First-principles data

Task: estimate the r2SCAN+rVV10 result for a hexagonal Sr(10-11)/tetragonal Pb2ZrTiO6(110) [perovskite (100)] stack (remark: this method failed a lab check: work of separation).
Answer: separation work 2.14 J/m^2

Task: estimate the r2SCAN+rVV10 result for a tetragonal BaWO4(001)/orthorhombic Sb2S3(100) stack.
Answer: separation work 0.277 J/m^2, shortest distance across the interface 2.75 angstrom and interface dipole potential -0.103 eV

Q: What does r2SCAN+rVV10 give for a face-centered cubic Ag(110)/zinc-blende BeTe(110) stack (remark: this method failed a lab check: work of separation)?
A: The separation work is 0.77 J/m^2.

Q: What does r2SCAN+rVV10 give for Fm-3m NaCl(110) on I-42d AgGaTe2(101)?
A: The separation work is 0.196 J/m^2, the shortest distance across the interface is 2.81 angstrom and the interface dipole potential is -0.397 eV.

Q: What does r2SCAN+rVV10 give for a CuPd(110)/Ta-terminated aluminium diboride-type TaB2(0001) stack?
A: The ideal work of separation (W_sep) is 4.82 J/m^2, the min(W_sep, 2γ_metal) is 3.90 J/m^2, the wetting angle is 0 ° and the equilibrium interface separation d_eq is 2.11 angstrom.

Task: estimate the r2SCAN+rVV10 result for an Al3Sc(111)/CrB-type TaB(101) stack.
Answer: ideal work of separation (W_sep) 3.46 J/m^2, min(W_sep, 2γ_metal) 3.00 J/m^2, wetting angle 0 ° and equilibrium interface separation d_eq 1.77 angstrom

Q: What does r2SCAN+rVV10 give for a WC-type ZrTe(10-10)/monoclinic HfS3(001) stack (remark: this method failed a lab check: work of separation)?
A: The separation work is 0.27 J/m^2.

Task: estimate the r2SCAN+rVV10 result for an α-Li3N(10-10)/cubic RbH(100) stack.
Answer: separation work 0.409 J/m^2, shortest distance across the interface 1.77 angstrom and interface dipole potential 1.17 eV

Task: estimate the r2SCAN+rVV10 result for a hexagonal TaSi2(10-10)/orthorhombic CaZrO3(001) stack (remark: this method failed a lab check: work of separation).
Answer: separation work 1.78 J/m^2

Task: estimate the r2SCAN+rVV10 result for a cubic CoSi2(111)/rhombohedral Sb2TeSe2(0001) stack (remark: this method failed a lab check: work of separation).
Answer: separation work 0.425 J/m^2

Task: estimate the r2SCAN+rVV10 result for F-43m BAs(110) on P63/mmc GaSe(0001).
Answer: separation work 0.260 J/m^2, shortest distance across the interface 3.65 angstrom and interface dipole potential 0.0486 eV

Q: What does r2SCAN+rVV10 give for P6/mmm SrAg5(10-10) on P63/mmc Tl(10-10)?
A: The separation work is 1.26 J/m^2, the shortest distance across the interface is 2.89 angstrom and the Φ(SrAg5) − Φ(Tl) is 0.68 eV.

Task: estimate the r2SCAN+rVV10 result for an In(101)/Al-terminated γ-LiAlO2-type LiAlO2(101) stack (remark: this method failed a lab check: a work of adhesion's change between two substrates).
Answer: ideal work of separation (W_sep) 0.89 J/m^2, min(W_sep, 2γ_metal) 0.89 J/m^2 and wetting angle 44 °

Q: What does r2SCAN+rVV10 give for Fm-3m Al(111) on Pnna BiNbO4(100), fit 2 (remark: this method failed a lab check: work of separation)?
A: The separation work is 1.71 J/m^2.

Task: estimate the r2SCAN+rVV10 result for F-43m ZnTe(110) on P43212 ZnP2(001).
Answer: separation work 0.269 J/m^2, shortest distance across the interface 2.42 angstrom and interface dipole potential 0.115 eV

Task: estimate the r2SCAN+rVV10 result for an orthorhombic Sr2SnS4(100)/cubic LaAlO3(110) stack.
Answer: separation work 0.76 J/m^2, shortest distance across the interface 2.44 angstrom and interface dipole potential -1.78 eV

Q: What does r2SCAN+rVV10 give for a cubic InSb(110)/TiO2(110) (P42/mnm) stack?
A: The separation work is 0.67 J/m^2, the shortest distance across the interface is 2.27 angstrom and the interface dipole potential is -0.57 eV.

Q: What does r2SCAN+rVV10 give for P63/mmc TaS2(0001) on F-43m CdSe(110) (remark: this method failed a lab check: work of separation)?
A: The separation work is 0.233 J/m^2.

Task: estimate the r2SCAN+rVV10 result for a fcc Pb(100)/orthorhombic perovskite SrRuO3(101) stack.
Answer: separation work 1.62 J/m^2, shortest distance across the interface 2.33 angstrom and Φ(Pb) − Φ(SrRuO3) -0.868 eV

Q: What does r2SCAN+rVV10 give for Fd-3m TiW(110) [bcc (110)] on I4mm BaSrTi2O6(100) [perovskite (110)] (remark: this method failed a lab check: work of separation)?
A: The separation work is 2.37 J/m^2.

Q: What does r2SCAN+rVV10 give for a rhombohedral Ba2NF(10-14)/half-Heusler LiAlSi(110) stack?
A: The separation work is 0.983 J/m^2, the shortest distance across the interface is 1.88 angstrom and the interface dipole potential is -2.88 eV.

Task: estimate the r2SCAN+rVV10 result for a Td-TaIrTe4(001)/tetragonal WSi2(001) stack.
Answer: separation work 0.78 J/m^2, shortest distance across the interface 2.63 angstrom and Φ(TaIrTe4) − Φ(WSi2) -0.12 eV

Task: estimate the r2SCAN+rVV10 result for a tetragonal CuMnAs(100)/hexagonal C(0001) stack.
Answer: separation work 0.399 J/m^2, shortest distance across the interface 3.41 angstrom and Φ(CuMnAs) − Φ(C) 0.0607 eV

Task: estimate the r2SCAN+rVV10 result for an orthorhombic BaPd(111)/orthorhombic BaAg2(011) stack, lattice match 2.
Answer: separation work 0.974 J/m^2, shortest distance across the interface 2.74 angstrom and Φ(BaPd) − Φ(BaAg2) 0.354 eV